Sr₄HfPbO₈ in P2/m, monoclinic / MACE-MPA-0 (machine-learned potential) / unit cell volume: 218.9 Å³ / number of atoms in the cell: 14